Simulation summary

Q: What does DFT-r2SCAN give for the Ca-Zn-Sn compound CaZnSn (space group P6₃mc, No. 186)?
A: The electronic part of the specific heat is 0.3 J/(mol K).